Task: estimate the r2SCAN result for Li3BiTe4 in I4/mmm, #139.
Answer: cell volume V 436.6 Å³ and number of formula units Z 2

Task: estimate the PET-OMat-S (machine-learned potential) result for Ni2AgAl3 in P4/mmm.
Answer: cell volume V (6 atoms) 80.94 Å³ and volume per atom 13.49 Å³

Task: estimate the PBEsol result for ZrCo2BSi in I4mm, #107.
Answer: cell volume V 115.5 Å³, number of atoms in the cell 10 and volume per atom 11.55 Å³

Task: estimate the r2SCAN+rVV10 result for AgIn16Ga15Sb32 in I-4m2, #119.
Answer: cell volume V (128 atoms) 4033 Å³ and volume per atom 31.51 Å³